| compound | space group | system | measured | theory | remark | result |
|---|---|---|---|---|---|---|
| BaGe2NbN5 | R3m | - | - | PET-MAD, harmonic, on a structure that the potential relaxed and DFT didn't | - | edge ratio ν_high/ν_low of the lowest-lying vibrational band gap predicted by an ML potential (1 for a gapless spectrum) 1.03; EZP (ML potential) 73.2 meV atom⁻¹; vibrational entropy at 298 K from a machine-learning potential 171.0 J/(mol K) |
| MgZn3O4 | Cm | - | - | r2SCAN meta-GGA | - | phonon entropy Sph(50 K) 11.2 J/(mol K); phonon entropy Sph(100 K) 41.6 J/(mol K); phonon entropy Sph(200 K) 105.6 J/(mol K); phonon entropy Sph(298 K) 161.6 J/(mol K); phonon entropy Sph(600 K) 283.2 J/(mol K); phonon entropy Sph(1000 K) 380.8 J/(mol K) |
| GaV4S8 | F-43m | - | - | r2SCAN meta-GGA | - | ΔE_hull 0.0 meV atom⁻¹; cohesive energy Ec 4.61 eV per atom; N(EF) 0.21 per eV per atom; band-structure Sommerfeld coefficient γ_band 6.5 mJ/(mol K²); mass per unit volume 3.85 g cm⁻³ |
| La2PtNiZn4 | Amm2 | on the lattice of La2PtAuZn4 | - | PBEsol+DMFT | - | linear specific heat coefficient γ 11.744 mJ/(mol K²) |
| La4Cu3Au | Pmm2 | - | - | r2SCAN meta-GGA | - | ΔE_hull 22 meV atom⁻¹; cohesive energy Ec 4.18 eV per atom; N(EF) 0.74 per eV per atom; band-structure Sommerfeld coefficient γ_band 13.92 mJ/(mol K²); mass per unit volume 7.58 g cm⁻³; formation energy with SOC -0.339 eV per atom |
| SrCaSbF2 | I4mm | - | - | r2SCAN meta-GGA | - | ΔE_hull 39 meV atom⁻¹; cohesive energy Ec 4.61 eV per atom; N(EF) 0.14 per eV per atom; band-structure Sommerfeld coefficient γ_band 1.70 mJ/(mol K²); mass per unit volume 4.48 g cm⁻³; formation energy with SOC -2.977 eV per atom |
| cubic Na3Bi | - | - | Na3Bi (P63/mmc): standard entropy 160 J/(mol K) (298 K) | r²SCAN+rVV10 | - | phonon entropy Sph(50 K) 35.2 J/(mol K); phonon entropy Sph(100 K) 80.0 J/(mol K); phonon entropy Sph(200 K) 140.4 J/(mol K); phonon entropy Sph(298 K) 178.4 J/(mol K); phonon entropy Sph(600 K) 247.2 J/(mol K); phonon entropy Sph(1000 K) 298.0 J/(mol K) |
| Cs3NpSn2Te6 | C2/m | - | - | r²SCAN+rVV10 | - | ΔE_hull 63 meV atom⁻¹; cohesive energy Ec 3.34 eV per atom; N(EF) 0.41 per eV per atom; band-structure Sommerfeld coefficient γ_band 11.6 mJ/(mol K²); mass per unit volume 5.71 g cm⁻³; formation energy with SOC -0.904 eV per atom |
| CoPd4In5 | P4/mmm | - | - | PBEsol+DMFT | - | linear specific heat coefficient γ 18.59 mJ/(mol K²) |
| Mo3Mn3C | Fd-3m | - | - | r²SCAN, quasi-harmonic to first order, at constant pressure, with the electrons' part, if any | - | r2SCAN isobaric heat capacity at 300 K 156.8 J/(mol K) |
| Si0.66Ca0.34O0.63N0.69 glass | - | - | - | r²SCAN+rVV10 | a learned potential made the glass | vibrational entropy at 300 K 1.74 k_B per atom; zero-point vibrational energy 94.4 meV atom⁻¹ |
| MgMnP | P4/nmm | - | - | r2SCAN meta-GGA | - | ΔE_hull 67 meV atom⁻¹; cohesive energy Ec 3.35 eV per atom; N(EF) 0.39 per eV per atom; band-structure Sommerfeld coefficient γ_band 2.76 mJ/(mol K²); mass per unit volume 3.95 g cm⁻³ |